Computed values

With r2SCAN, we obtain for dicobalt nitride (space group No. 65) a plasmonic quality factor −ε_1/ε_2 at 633 nm of 0.05, an α_s (opaque sample) of 40 %, a visible light transmittance of a 10 nm film of 18 %, a spectral width of the hyperbolic regime of 0.00 eV and an interband ε_2 averaged over 800–2500 nm of 45.